{"formula": "trigonal Sr3Al3TaSi2O14", "sg": "P321, #150", "xc": "r²SCAN", "largest shear thickness coupling k2 [%]": 3.9, "largest clamped film e31f [C/m²]": 0.60, "largest harvesting figure [GPa]": 3.9}
{"formula": "hexagonal SrZrSi3O9", "sg": "P-6c2, #188", "xc": "r²SCAN", "largest shear thickness coupling k2 [%]": 0.2, "largest clamped film e31f [C/m²]": 0.11, "largest harvesting figure [GPa]": 0.16}
{"formula": "cubic Ba4O3", "sg": "P-43m, #215", "xc": "r2SCAN+rVV10 and r2SCAN", "largest shear thickness coupling k2 [%]": 0.3, "largest clamped film e31f [C/m²]": 0.11, "largest harvesting figure [GPa]": 0.06}
{"formula": "AgCrSe2", "sg": "R3m", "xc": "r2SCAN and PBEsol+U", "largest shear thickness coupling k2 [%]": 0.3, "largest clamped film e31f [C/m²]": 0.21, "largest harvesting figure [GPa]": 0.2}
{"formula": "rhombohedral Cd4ZnS5", "sg": "R3m, #160", "xc": "r²SCAN", "largest shear thickness coupling k2 [%]": 2.8, "largest clamped film e31f [C/m²]": 0.31, "largest harvesting figure [GPa]": 1.2}
{"formula": "layered perovskite lanthanum dititanate", "sg": "P21, #4", "xc": "r²SCAN", "largest shear thickness coupling k2 [%]": 5.3, "largest clamped film e31f [C/m²]": 1.31, "largest harvesting figure [GPa]": 3.2}